Computed values

Task: estimate the r2SCAN+U result for KFePdF6 [F-43m].
Answer: volume of the unit cell 544.7 Å³ and number of formula units Z 4

Task: estimate the LDA result for InCo2Fe2 [R-3m].
Answer: unit-cell volume (hexagonal axes, Z = 3) 180.1 Å³

Task: estimate the optB88-vdW result for Bi3CuAg8 [P3m1].
Answer: unit cell volume (12 atoms) 256.4 Å³

Q: What does PBE give for Ca2AgSi3 [Fmmm]?
A: The cell volume V (48 atoms) is 1042 Å³.